Computed values

TcRh4 [R-3m] was studied in DFT-r2SCAN, where its phonon-limited resistivity at 300 K along the best direction equals 8.03 μΩ cm. Ni3Sb [No. 139] was studied in DFT-PBEsol, where its phonon-limited resistivity at 300 K along the best direction equals 11.29 μΩ cm, its ratio of the highest to the lowest resistivity by direction equals 1.39, its phonon-limited resistivity at 77 K by Ziman's formula equals 2.28 μΩ cm, its rise of the phonon-limited resistivity with temperature at 300 K equals 0.36 % per K, its Drude lifetime of the electrons at 300 K equals 12.7 fs and its plasma energy in PBEsol equals 5.28 eV. AlB2 [P6/mmm] was studied in DFT-PBEsol, where its phonon-limited resistivity at 300 K along the best direction equals 3.32 μΩ cm, its ratio of the highest to the lowest resistivity by direction equals 1.15, its phonon-limited resistivity at 77 K by Ziman's formula equals 0.10 μΩ cm, its rise of the phonon-limited resistivity with temperature at 300 K equals 0.55 % per K, its Drude lifetime of the electrons at 300 K equals 16.4 fs and its plasma energy in PBEsol equals 9.06 eV. NiPtZn2 [Pmmm] was studied in DFT-PBEsol, where its phonon-limited resistivity at 300 K along the best direction equals 2.75 μΩ cm, its ratio of the highest to the lowest resistivity by direction equals 1.98, its phonon-limited resistivity at 77 K by Ziman's formula equals 0.68 μΩ cm, its rise of the phonon-limited resistivity with temperature at 300 K equals 0.36 % per K, its Drude lifetime of the electrons at 300 K equals 30.2 fs and its plasma energy in PBEsol equals 6.43 eV. Y2CoRuGa [No. 44] was studied in DFT-PBEsol, where its phonon-limited resistivity at 300 K along the best direction equals 37.37 μΩ cm, its ratio of the highest to the lowest resistivity by direction equals 1.57, its phonon-limited resistivity at 77 K by Ziman's formula equals 8.12 μΩ cm, its rise of the phonon-limited resistivity with temperature at 300 K equals 0.35 % per K, its Drude lifetime of the electrons at 300 K equals 11.0 fs and its plasma energy in PBEsol equals 3.09 eV. Within DFT-PBEsol, ordered PdHg0.5Zn0.5 [No. 139] is found to have a phonon-limited resistivity at 300 K along the best direction of 2.62 μΩ cm, a ratio of the highest to the lowest resistivity by direction of 2.14, a phonon-limited resistivity at 77 K by Ziman's formula of 0.80 μΩ cm, a rise of the phonon-limited resistivity with temperature at 300 K of 0.35 % per K, a Drude lifetime of the electrons at 300 K of 25.9 fs and a plasma energy in PBEsol of 6.83 eV. Within DFT-PBEsol, Y3InN [No. 221] is found to have a phonon-limited resistivity at 300 K along the best direction of 22.59 μΩ cm, a ratio of the highest to the lowest resistivity by direction of 1.00, a phonon-limited resistivity at 77 K by Ziman's formula of 2.87 μΩ cm, a rise of the phonon-limited resistivity with temperature at 300 K of 0.39 % per K, a Drude lifetime of the electrons at 300 K of 21.8 fs and a plasma energy in PBEsol of 3.15 eV. Within DFT-r2SCAN, epsilon-Au3In is found to have a phonon-limited resistivity at 300 K along the best direction of 9.33 μΩ cm, a ratio of the highest to the lowest resistivity by direction of 1.36, a phonon-limited resistivity at 77 K by Ziman's formula in r2SCAN of 2.65 μΩ cm, a rise of the phonon-limited resistivity with temperature at 300 K in r2SCAN of 0.337 % per K, a Drude lifetime of the electrons at 300 K in r2SCAN of 6.3 fs and a plasma energy in r2SCAN of 8.36 eV. AlB2-type YB2 [P6/mmm] was studied in DFT-PBEsol, where its phonon-limited resistivity at 300 K along the best direction equals 12.06 μΩ cm, its ratio of the highest to the lowest resistivity by direction equals 1.21, its phonon-limited resistivity at 77 K by Ziman's formula equals 0.85 μΩ cm, its rise of the phonon-limited resistivity with temperature at 300 K equals 0.49 % per K, its Drude lifetime of the electrons at 300 K equals 13.7 fs and its plasma energy in PBEsol equals 5.29 eV. Within DFT-r2SCAN, NiPtInSb [P3m1] is found to have a phonon-limited resistivity at 300 K along the best direction of 6.37 μΩ cm, a ratio of the highest to the lowest resistivity by direction of 3.23, a phonon-limited resistivity at 77 K by Ziman's formula in r2SCAN of 1.54 μΩ cm, a rise of the phonon-limited resistivity with temperature at 300 K in r2SCAN of 0.351 % per K, a Drude lifetime of the electrons at 300 K in r2SCAN of 14.2 fs and a plasma energy in r2SCAN of 6.44 eV. Within DFT-PBEsol, Zr2CO [No. 166] is found to have a phonon-limited resistivity at 300 K along the best direction of 11.92 μΩ cm, a ratio of the highest to the lowest resistivity by direction of 2.67 and a resistivity at 300 K of a square wire 8 nm wide of 22.4 μΩ cm. CsCl-type MgRh [No. 221] was studied in DFT-PBEsol, where its phonon-limited resistivity at 300 K along the best direction equals 5.09 μΩ cm, its ratio of the highest to the lowest resistivity by direction equals 1.00, its phonon-limited resistivity at 77 K by Ziman's formula equals 0.93 μΩ cm, its rise of the phonon-limited resistivity with temperature at 300 K equals 0.35 % per K, its Drude lifetime of the electrons at 300 K equals 19.6 fs and its plasma energy in PBEsol equals 7.00 eV. Within DFT-r2SCAN, LiNi3Al4 [No. 123] is found to have a phonon-limited resistivity at 300 K along the best direction of 8.92 μΩ cm, a ratio of the highest to the lowest resistivity by direction of 1.61, a phonon-limited resistivity at 77 K by Ziman's formula in r2SCAN of 1.45 μΩ cm, a rise of the phonon-limited resistivity with temperature at 300 K in r2SCAN of 0.375 % per K, a Drude lifetime of the electrons at 300 K in r2SCAN of 14.2 fs and a plasma energy in r2SCAN of 5.80 eV. Lu2PBr2 [No. 164] was studied in DFT-r2SCAN, where its phonon-limited resistivity at 300 K along the best direction equals 19.75 μΩ cm, its ratio of the highest to the lowest resistivity by direction equals 83.44, its phonon-limited resistivity at 77 K by Ziman's formula in r2SCAN equals 5.36 μΩ cm, its rise of the phonon-limited resistivity with temperature at 300 K in r2SCAN equals 0.359 % per K, its Drude lifetime of the electrons at 300 K in r2SCAN equals 13.5 fs and its plasma energy in r2SCAN equals 3.51 eV. Zr2InC MAX phase [No. 194] was studied in DFT-PBEsol, where its phonon-limited resistivity at 300 K along the best direction equals 10.76 μΩ cm, its ratio of the highest to the lowest resistivity by direction equals 5.08 and its resistivity at 300 K of a square wire 8 nm wide equals 21.4 μΩ cm. CrB-type YGe was studied in DFT-PBEsol, where its phonon-limited resistivity at 300 K along the best direction equals 12.46 μΩ cm, its ratio of the highest to the lowest resistivity by direction equals 6.54, its phonon-limited resistivity at 77 K by Ziman's formula equals 3.77 μΩ cm, its rise of the phonon-limited resistivity with temperature at 300 K equals 0.36 % per K, its Drude lifetime of the electrons at 300 K equals 13.7 fs and its plasma energy in PBEsol equals 3.77 eV.